Crystal	Space group	Theory	Unit cell volume (24 atoms) [Å³]
ordered TaSi$_{0.75}$Ge$_{0.25}$S	I-42m, No. 121	rVV10	390.1